1. LaAsS (space group Pnma, #62): r²SCAN rms displacement along one axis at 0 K (La) 0.034 Å, rms displacement along one axis at 0 K (As) 0.043 Å, rms displacement along one axis at 0 K (S) 0.050 Å
2. MnSeO4·H2O (space group C2/c, #15): r2SCAN+U shear modulus 18.6 GPa, Young's modulus 48.6 GPa, Poisson ratio 0.31, density 3.45 g/cm³, hydrostatic bulk modulus 37.7 GPa, universal anisotropy index 1.4; vs experiment: density = 3.48 g/cm³ (kieserite type, X-ray density)
3. Ca2Pd3InGe4 (space group P-4m2): r²SCAN plasma frequency 4.99 eV, rms Fermi velocity 6.66 ×10⁵ m/s, resistivity times mean free path 13.7 ×10⁻¹⁶ Ω m², lowest plasma frequency 3.94 eV, highest plasma frequency 5.44 eV, resistivity times mean free path along best axis 11.6 ×10⁻¹⁶ Ω m²
4. Ti2NbSi6 (space group C222, #21): r²SCAN elastic constant (C11) 348 GPa, elastic constant (C12) 54.7 GPa, elastic constant (C13) 58.0 GPa, elastic constant (C22) 358 GPa, elastic constant (C23) 48.3 GPa, elastic constant (C33) 439 GPa
5. Zr2Pd3PtSi4 (space group C222, #21): GAM density of states within about 0.4 eV of the Fermi level 0.491 states/eV per atom
6. C6H5N2Cl (space group P-1, #2): r2SCAN+rVV10 electrons per atom (filled shells, C 2p) 2.6, band centre from the valence band top (filled shells, C 2p) -5.03 eV, electrons per atom (filled shells, H 1s) 0.6, band centre from the valence band top (filled shells, H 1s) -6.17 eV, electrons per atom (filled shells, N 2p) 3.4, band centre from the valence band top (filled shells, N 2p) -4.57 eV
7. V4Os (space group P42/m): r²SCAN energy of formation -0.3 eV/atom
8. LiTlSnBr4 (space group P21/m, #11): r2SCAN+rVV10 field gradient Vzz (Sn) 8.11 ×10²¹ V/m², field gradient's asymmetry (Sn) 0.55
9. I4/mmm WSi2(001) on Pm-3m MgAu(100), fit 2: r2SCAN+rVV10 work of separation 2.81 J/m², shortest distance across 2.84 Å, contact potential 1.04 eV
10. Zr3MnFe8 (space group R3m, #160): r²SCAN net moment 1.6 μB/atom
11. Hf2MnIn (space group P4/mmm): GGA-PBEsol bulk modulus 123 GPa
12. PdPt5Cu4 (space group P4/mmm, #123): r²SCAN colour CIELAB (L*) 85, colour CIELAB (a*) 0.00, colour CIELAB (b*) 8, colour CIELAB (C*) 8